DFT results

crystal; symmetry; method; result
Ti2TaNbCo8; R3m; MACE-MPA-0 (machine-learned potential); volume of the conventional unit cell (hexagonal axes, 36 atoms) 454.1 Å³
Ag2HgSiS2Se2; Fmm2; PBEsol; "conventional cell volume 747.2 Å³; number of formula units Z 4; volume per atom 23.35 Å³"
GeSi3; Pmn2_1; PBE; "volume of the unit cell 170.2 Å³; number of formula units Z 2; volume per atom 21.27 Å³"
PbHgZn2Te4; P3m1; r2SCAN; "unit cell volume 274.8 Å³; number of atoms in the cell 8"
In3AlTeSe3; P3m1; PBE+D3(BJ); "unit cell volume 238.6 Å³; number of formula units Z 1; volume per atom 29.83 Å³"
SiC; Iba2; r2SCAN; unit cell volume (16 atoms) 161.0 Å³
MnAl6; Cmcm; PET-OMat-S (machine-learned potential); "conventional cell volume 428.1 Å³; number of atoms in the cell 28"
double perovskite Ca2AlNbO6; -; PBE+D3; "volume of the conventional unit cell 221.8 Å³; number of atoms in the cell 20"
GaY3N4; P-43m; PBEsol; "unit cell volume (Z = 1) 128.6 Å³; volume per atom 16.07 Å³"
sulvanite-type Cu3TaS4; -; PET-OMat-S (machine-learned potential); "volume of the unit cell 169.1 Å³; number of formula units Z 1; volume per atom 21.14 Å³"
KLiWO4; I-4; PET-OMAD-S (machine-learned potential); "unit-cell volume 264.9 Å³; number of formula units Z 2; volume per atom 18.92 Å³"
Tl3Re2NBr10; I4/mmm; r2SCAN+rVV10; "unit cell volume (32 atoms) 954.2 Å³; volume per atom 29.82 Å³"
HfMoSi; Fmmm; r2SCAN+SOC; "cell volume (24 atoms) 386.4 Å³; volume per atom 16.10 Å³"
VBi; Pmma; r2SCAN+rVV10; unit cell volume (Z = 4) 183.4 Å³
Al3NAs2; Imm2; PBE+D3; unit cell volume (12 atoms) 215.8 Å³
Cu2GaInO4; P-3m1; SevenNet-l3i5 (machine-learned potential); "unit-cell volume 101.9 Å³; number of atoms in the cell 8"